First-principles data

- AgMo (Cmme): revPBE D(E) averaged from about 0.2 eV below to about 0.2 eV above EF 0.608 states/eV per atom, ⟨vF⟩ 5.564 10⁵ m/s
- CsAu (Pm-3m), -1.2% uniaxial strain along [001]: r2SCAN calculated Eg^dir 1.765 eV
- RbTl3Cr2O8 (P21/m): GLLB-SC calculated energy gap at the GLLB-SC level 2.92 eV
- InS (indium(II) sulfide), free-standing 2D crystal: PBEsol lowest ω_opt(Γ) (< 0 if imaginary) 42.32 1/cm
- Ti2N2ClF (P21/m): r2SCAN+rVV10 mass density 3.33 g/cm³, E_coh per atom 5.79 eV per atom
- Fe2(AsO4)Cl (I41/a): r2SCAN+U site magnetic moment (max.) 3.45 Bohr magnetons, saturation magnetization 0.00 T, energy advantage of parallel spin alignment over the best alternative arrangement -20 meV per magnetic atom
- KLaTe₂ (R3̄m, no. 166): r2SCAN+rVV10 mass density 4.69 g/cm³, E_compound − E_competing phases -90 meV atom⁻¹, E_coh per atom 4.28 eV per atom
- Ta2CCl2 (P-3m1): r2SCAN+rVV10 mass density 8.76 g/cm³, E_coh per atom 6.54 eV per atom, density of states at the Fermi level 0.297 per eV per atom